r²SCAN gives O₄Rb₅Tl (space group P2₁2₁2) a calculated direct gap Eg^dir of 1.67 eV.